[rev-vdW-DF2] TlPb2As2 (space group R-3m): total magnetic moment = 0.00 μB per formula unit
[DFT-r2SCAN] Au4Zn3Al5 (space group P-42m): magnetic moment per formula unit = 0.00 μB
[DFT (LDA)] MnPt5Ni6 (space group P4/mmm) (remark: another spin order may be lower): magnetic moment = 8.17 μB per formula unit
[r2SCAN+rVV10] Fe2Pd3Zn (space group P4/mmm) (remark: another spin order may be lower): magnetic moment = 7.09 μB/formula unit
[DFT-r2SCAN] CsAu (space group P213): total spin moment = 0.00 μB/formula unit
[DFT-r2SCAN] LaTcO4Cl (space group C2/m): magnetic moment = 0.00 μB per formula unit
[TM] GdIr3Pt2 (space group P6/mmm) (remark: another spin order may be lower): net magnetic moment = 6.89 μB per formula unit
[r2SCAN+rVV10] Cs2TiS5 (space group P2_1): total magnetic moment per formula unit = 0.00 μB
[r2SCAN+rVV10] As2P2S7 (space group P2_1/c): net magnetic moment = 0.00 μB per formula unit
[SCAN] C14H8Fe2N6O4S4 (space group P-1) (remark: other calculations of this phase find no net moment): magnetic moment per formula unit = 2.00 μB
[DFT-PBEsol] MgMnP (space group P4/nmm) (remark: other calculations of this phase find no net moment): net moment per formula unit = 1.62 μB
[DFT-r2SCAN] CrPd6Cu3 (space group P2_1/m): total magnetic moment = 0.00 μB per formula unit